Simulation summary

We ran r2SCAN+rVV10 with HSE06 band edges on Ge(111) deposited on V2O5(001) and found that its valence band lineup (film measured from the substrate) is 2.57 eV and its conduction band lineup (film measured from the substrate) is 0.40 eV.
We ran r²SCAN on Nb2Zn3Ga3 [Pmmm] and found that its stiffness coefficient c44 is 89.6 GPa, its stiffness coefficient c55 is 80.8 GPa and its stiffness coefficient c66 is 80.9 GPa.
We ran r2SCAN+rVV10 on TaTe3 [P21/m] (remark: metallic, and in good metals electrons carry most of the heat) and found that its bulk modulus divided by modulus of rigidity is 1.72, its speed of sound (longitudinal) is 2.53 km/s, its shear wave velocity is 1.45 km/s, its average acoustic velocity is 1.61 km/s, its ΘD is 157 K and its glass limit of κ_lat is 0.33 W m⁻¹ K⁻¹.
We ran rMS-RPBEl on W2Nb [Cmcm] (+1.2% biaxial strain in the (100) plane) and found that its theoretical electronic band gap is 0.00 eV.
We ran r²SCAN on TbPdSb2 [P4/nmm] (remark: 4f moments left out) and found that its magnetization M is 0.00 μB/atom.
When C18H16N14O2Zn [P-1] is calculated with r2SCAN+rVV10 (remark: without LO-TO splitting), the ω_max(Γ) is 3357 cm-1.
We ran r²SCAN on Mg8Ni2Pd [C2/m] and found that its atomic volume is 17.5 Å³ per atom.
We ran HSE06 on SrAcCrO4 [I4mm] and found that its theoretical minimum direct energy gap is 4.04 eV and its theoretical band gap with SOC is 3.91 eV.